Calculated properties

According to r2SCAN, RbSiH<sub>2</sub> in No. 5 has a cell volume V of 387.3 Å³, a number of atoms in the cell of 16 and a volume per atom of 24.21 Å³.